{"compound": "alpha-Sn", "space_group": "Fd-3m", "system": "+3% biaxial strain in the (001) plane, other dimensions held", "method": "PBE", "DOS near EF (about ±0.2 eV) [states/eV per atom]": 0.123, "energy relative to the unstrained structure [meV atom⁻¹]": 15.16, "average in-plane stress (σxx + σyy)/2 (tensile > 0) [GPa]": 2.065}
{"compound": "trigonal WHfN", "space_group": "P3m1", "system": "in the HfWC lattice", "method": "PBE", "DOS near EF (about ±0.2 eV) [states/eV per atom]": 0.382, "mean Fermi velocity ⟨vF⟩ [10⁵ m/s]": 5.692}
{"compound": "cubic HfBr2", "space_group": "Fm-3m", "method": "r2SCAN", "DOS near EF (about ±0.2 eV) [states/eV per atom]": 1.585, "Drude plasma energy ħω_p averaged over directions [eV]": 3.047, "orientationally averaged ρλ figure of merit [10⁻¹⁶ Ω m²]": 11.65}
{"compound": "tetragonal SnSb", "space_group": "I4mm", "method": "PBE", "DOS near EF (about ±0.2 eV) [states/eV per atom]": 0.363, "mean Fermi velocity ⟨vF⟩ [10⁵ m/s]": 11.83, "Drude plasma energy ħω_p averaged over directions [eV]": 6.785, "basal-plane Drude plasma energy ħω_p [eV]": 8.084, "c-axis Drude plasma frequency [eV]": 2.720, "orientationally averaged ρλ figure of merit [10⁻¹⁶ Ω m²]": 13.62}
{"compound": "Heusler InPd2Lu", "method": "LAK", "DOS near EF (about ±0.2 eV) [states/eV per atom]": 0.456, "mean Fermi velocity ⟨vF⟩ [10⁵ m/s]": 7.619}
{"compound": "tetragonal Co3Ru3MoTi", "space_group": "P4mm", "system": "at 6 GPa", "method": "PBEsol", "DOS near EF (about ±0.2 eV) [states/eV per atom]": 1.105}
{"compound": "orthorhombic NiPdGeSi(110) slab", "space_group": "Pmm2", "system": "d_slab = 9.3 Å", "method": "PBE", "DOS near EF (about ±0.2 eV) [states/eV per atom]": 0.272}
{"compound": "hexagonal PtLi", "space_group": "P-6m2", "method": "LDA", "remark": "doubtful", "DOS near EF (about ±0.2 eV) [states/eV per atom]": 0.292}
{"compound": "rock-salt HfC", "space_group": "Fm-3m", "method": "LDA+SOC", "DOS near EF (about ±0.2 eV) [states/eV per atom]": 0.128}
{"compound": "damiaoite (In2Pt)", "method": "PBE", "DOS near EF (about ±0.2 eV) [states/eV per atom]": 0.393, "mean Fermi velocity ⟨vF⟩ [10⁵ m/s]": 11.05}
{"compound": "L12 Cu3Au", "method": "PBE+SOC", "DOS near EF (about ±0.2 eV) [states/eV per atom]": 0.259, "mean Fermi velocity ⟨vF⟩ [10⁵ m/s]": 8.378}
{"compound": "FeB-type TiSi", "method": "r2SCAN", "DOS near EF (about ±0.2 eV) [states/eV per atom]": 0.275}
{"compound": "Mo3Al", "space_group": "Immm", "method": "PBE", "DOS near EF (about ±0.2 eV) [states/eV per atom]": 0.752, "mean Fermi velocity ⟨vF⟩ [10⁵ m/s]": 3.782}
{"compound": "B2 AlNi(110) slab", "system": "d_slab = 16.2 Å", "method": "LDA", "DOS near EF (about ±0.2 eV) [states/eV per atom]": 0.433}
{"compound": "TiTa2NbC4", "space_group": "I-4m2", "method": "LDA", "DOS near EF (about ±0.2 eV) [states/eV per atom]": 0.325}
{"compound": "purple plague (AuAl2)", "space_group": "Fm-3m", "method": "r2SCAN", "DOS near EF (about ±0.2 eV) [states/eV per atom]": 0.293, "mean Fermi velocity ⟨vF⟩ [10⁵ m/s]": 11.23, "Drude plasma energy ħω_p averaged over directions [eV]": 7.712, "orientationally averaged ρλ figure of merit [10⁻¹⁶ Ω m²]": 10.22}
{"compound": "hexagonal MoNbS2Se2", "space_group": "P-6m2", "system": "ε_biax = -1.5% in the (0001) plane", "method": "GFN1-xTB (tight binding)", "DOS near EF (about ±0.2 eV) [states/eV per atom]": 0.857, "energy relative to the unstrained structure [meV atom⁻¹]": 3.684, "average in-plane stress (σxx + σyy)/2 (tensile > 0) [GPa]": -2.388}
{"compound": "C15 Rh2Sr", "method": "PBEsol", "DOS near EF (about ±0.2 eV) [states/eV per atom]": 1.141, "Drude plasma energy ħω_p averaged over directions [eV]": 4.177, "orientationally averaged ρλ figure of merit [10⁻¹⁶ Ω m²]": 9.604}
{"compound": "fluorite-type NbH2", "space_group": "Fm-3m", "system": "-2.4% uniaxial strain along [001]", "method": "RPBE", "DOS near EF (about ±0.2 eV) [states/eV per atom]": 0.328, "mean Fermi velocity ⟨vF⟩ [10⁵ m/s]": 5.455, "Drude plasma energy ħω_p averaged over directions [eV]": 6.035, "basal-plane Drude plasma energy ħω_p [eV]": 6.192, "c-axis Drude plasma frequency [eV]": 5.706, "orientationally averaged ρλ figure of merit [10⁻¹⁶ Ω m²]": 8.020}
{"compound": "Mg2Ni3B", "space_group": "R-3m", "method": "r2SCAN", "DOS near EF (about ±0.2 eV) [states/eV per atom]": 0.442, "isotropic shear modulus μ (Hill approximation) [GPa]": 82.98, "VRH-averaged elastic modulus E [GPa]": 210.6, "C11 [GPa]": 285.1, "C12 [GPa]": 89.48, "C13 [GPa]": 82.97}
{"compound": "LiTlO2", "space_group": "I41/amd", "system": "on the lattice of LiScO2", "method": "rev-vdW-DF2", "DOS near EF (about ±0.2 eV) [states/eV per atom]": 0.062}
{"compound": "BiNa", "system": "film, in (110) orientation,, ~12 Å thick ({100} of the parent cubic lattice), outermost Na replaced by Ag", "method": "WC", "remark": "doubtful", "DOS near EF (about ±0.2 eV) [states/eV per atom]": 0.562}
{"compound": "tetragonal CaSi2", "space_group": "I4/mmm", "method": "PBE", "DOS near EF (about ±0.2 eV) [states/eV per atom]": 0.414, "mean Fermi velocity ⟨vF⟩ [10⁵ m/s]": 6.340}
{"compound": "trigonal AlIn2P3", "space_group": "P-3m1", "method": "PBEsol", "DOS near EF (about ±0.2 eV) [states/eV per atom]": 0.457}